DFT results

- Rh3InPb2 intermetallic (P-6m2): r2SCAN+rVV10 volume 20 Å³ per atom
- Tl2CdCoF6 (P4/mmm): r2SCAN+U volume 16 Å³ per atom